Computed values

When Bi1 Cl2 F6 K1 (P63/mmc) is calculated with GW (G₀W₀@HSE06), the calculated Eg is 5.98 eV.

We ran HSE on Co1 Si1 Te1 (P21/c) and found that its calculated Eg is 0.92 eV.

We ran r²SCAN on BeAlP2 (I-42d) and found that its calculated Eg is 0.00 eV.

When Ga1 Ge1 P3 Zn1 (Cm) is calculated with HSE, the calculated Eg is 1.17 eV.